First-principles data

With PBEsol, we obtain for PdCo5 (P4/mmm) a net magnetic moment of 8.51 μB/formula unit.
Calculations on Y5Ru2 (C2/c) with r2SCAN+rVV10 yield a net magnetic moment of 0.00 μB per formula unit.
Calculations on CaZr22MoO24N16 (Pm) with r2SCANh yield a magnetic moment of 0.00 μB per formula unit.
With HSEsol, we obtain for Mn2MgP2 (P-3m1) (remark: other calculations of this phase find no net moment) a magnetic moment of 9.96 μB per formula unit.